Computed values

At the DFT-r2SCAN level, Pr2CuGa3 (space group No. 191) shows a unit cell volume of 268.0 Å³ and a number of atoms in the cell of 12. According to DFT-r2SCAN, CsClF6 (space group No. 148) has a conventional cell volume (hexagonal axes) of 413.0 Å³, a number of formula units Z of 3 and a volume per atom of 17.21 Å³. According to DFT-r2SCAN, V2GaN (space group P63/mmc) has a volume of the conventional unit cell (8 atoms) of 93.44 Å³ and a volume per atom of 11.68 Å³. At the MACE-MPA-0 (machine-learned potential) level, ScRu2 (space group No. 227) shows a volume of the unit cell (Z = 8) of 397.9 Å³. According to DFT-PBEsol, RuIr2NiAl4 (space group No. 99) has a unit cell volume (Z = 1) of 103.3 Å³. According to DFT-PBEsol, AgGaSe2 (space group No. 156) has a unit-cell volume (4 atoms) of 99.63 Å³. At the DFT-PBEsol level, Zn4SSe3 (space group Pm) shows a unit cell volume of 172.8 Å³, a number of formula units Z of 1 and a volume per atom of 21.60 Å³. According to DFT-PBEsol, Pd12Al3Cd (space group No. 229) has a cell volume V of 466.3 Å³ and a number of formula units Z of 2. At the r²SCAN+U+rVV10 level, RbMgFe2Cl8 (space group No. 12) shows a unit cell volume (24 atoms) of 645.8 Å³. According to r²SCAN+rVV10, HgSbTeF7 (space group P-1) has a conventional cell volume of 658.0 Å³, a number of atoms in the cell of 40 and a volume per atom of 16.45 Å³. According to PET-OMat-S (machine-learned potential), Hg5S4Se (space group Imm2) has a unit cell volume of 554.4 Å³, a number of formula units Z of 2 and a volume per atom of 27.72 Å³. According to MACE-MPA-0 (machine-learned potential), BaTa2O6 (space group No. 123) has a unit-cell volume (9 atoms) of 131.3 Å³ and a volume per atom of 14.59 Å³. According to DFT-PBE, Pb4ZnSnTe6 (space group No. 164) has a cell volume V of 395.6 Å³ and a number of formula units Z of 1. According to r²SCAN+rVV10, Mg2Si2PAs3 (space group No. 5) has a volume of the unit cell of 360.8 Å³ and a number of atoms in the cell of 16. According to rSCAN, A15 V3Ga has a volume of the unit cell of 107.9 Å³ and a number of atoms in the cell of 8. At the DFT (LDA) level, SnPbSi6 (space group No. 111) shows a volume of the conventional unit cell of 185.2 Å³, a number of atoms in the cell of 8 and a volume per atom of 23.15 Å³. At the PBE+D3(BJ) level, KAgSiF6 (space group No. 216) shows a conventional cell volume (36 atoms) of 576.3 Å³. According to DFT-PBEsol, Ge2STe (space group No. 8) has a unit cell volume of 180.8 Å³ and a number of formula units Z of 2. At the AM05 level, Au2O (space group Imma) (remark: doubtful: it relaxed to a cell whose proportions differ from the given one's by over 8%) shows a unit cell volume of 197.0 Å³ and a number of atoms in the cell of 12. At the DFT-r2SCAN level, Ti2HfSn (space group No. 63) shows a volume of the unit cell (Z = 4) of 304.7 Å³ and a volume per atom of 19.04 Å³. At the PET-OMat-S (machine-learned potential) level, LuCoIrGe2 (space group I-4m2) shows a unit cell volume (Z = 2) of 165.9 Å³ and a volume per atom of 16.59 Å³. At the r²SCAN+U level, InV3O8 (space group No. 1) shows a volume of the unit cell of 148.8 Å³ and a number of formula units Z of 1. At the PET-OMat-S (machine-learned potential) level, BiScO3 (space group No. 161) shows a unit cell volume (hexagonal axes, Z = 6) of 421.8 Å³. According to DFT-PBEsol, Be3HgS4 (space group P-43m) has a unit-cell volume of 133.6 Å³, a number of atoms in the cell of 8 and a volume per atom of 16.70 Å³.